Cs2Ca2NpS6 (C2/m) by r2SCAN+rVV10 shifted to the HSE06 gap → refractive index at 589 nm at 6° to the c axis 2.62, n(589 nm) at 24° from the a axis 3.00, principal refractive index at 589 nm (20° from b) 3.24
AlN (Fm-3m), -2% uniaxial strain along [110] by DFT (LDA) → mh* (harmonic average over directions) 0.609 m0, strain energy 6.254 meV atom⁻¹, uniaxial stress σ (positive in tension) -12.76 GPa